Formula  Symmetry  Theory  Result
CoBa2SbO6  R-3m  r2SCAN  E_hull (compound itself excluded from the hull) -14 meV/atom
Hg(IO3)2  P21  r²SCAN+rVV10  E_hull (compound itself excluded from the hull) 31 meV/atom
C5H2N3Cl  P1  r²SCAN+D4  E_hull (compound itself excluded from the hull) 519 meV/atom
BaNb2O5  Pmma  r2SCAN  E_hull (compound itself excluded from the hull) 43 meV/atom; electronic DOS g(EF) 0.25 per eV per atom
SnAlTi4C2  P-6m2  r2SCAN  E_hull (compound itself excluded from the hull) 5 meV/atom
CaAlF5  Pnma  r2SCAN  E_hull (compound itself excluded from the hull) 6 meV/atom
NaLiBa2F6  P21/c  r2SCAN  E_hull (compound itself excluded from the hull) 39 meV/atom
PdK2CsH3  P4/mmm  r2SCAN  E_hull (compound itself excluded from the hull) 11 meV/atom
Cr2LiO4  Pmc2_1  r²SCAN+U  E_hull (compound itself excluded from the hull) 11 meV/atom
yttrium metaborate  P1  r2SCAN  E_hull (compound itself excluded from the hull) 35 meV/atom
LiPS2  Cc  r2SCAN  E_hull (compound itself excluded from the hull) 98 meV/atom
tantalum dioxyfluoride  Pmma  r²SCAN+rVV10  E_hull (compound itself excluded from the hull) 13 meV/atom
sodium tellurite  P2_1/c  r²SCAN+rVV10  E_hull (compound itself excluded from the hull) -55 meV/atom
KNbB2O6  R-3  r²SCAN+rVV10  E_hull (compound itself excluded from the hull) 31 meV/atom
NaPdTl2  P4/mmm  r2SCAN  E_hull (compound itself excluded from the hull) 10 meV/atom; electronic DOS g(EF) 0.35 per eV per atom
In2Sc4TeO12  P1  r2SCAN  E_hull (compound itself excluded from the hull) 17 meV/atom
AuIrLa2  P2_1/m  r2SCAN  E_hull (compound itself excluded from the hull) -36 meV/atom; electronic DOS g(EF) 0.70 per eV per atom
Li7Fe7Mo2O16  C2/m  r²SCAN+U  E_hull (compound itself excluded from the hull) 26 meV/atom
BiGeTaO6  P-1  r²SCAN+rVV10  E_hull (compound itself excluded from the hull) 28 meV/atom
Cs2AgAuO2  Imm2  r2SCAN  E_hull (compound itself excluded from the hull) -5 meV/atom
MnO2  Pbca  r²SCAN+U  E_hull (compound itself excluded from the hull) 44 meV/atom
IrNiBa2O6  C2/m  r²SCAN+U  E_hull (compound itself excluded from the hull) 18 meV/atom
PtLa2H4O2  Cmce  r2SCAN  E_hull (compound itself excluded from the hull) -150 meV/atom
MnFeO2(OH)2  Fdd2  r²SCAN+U  E_hull (compound itself excluded from the hull) 26 meV/atom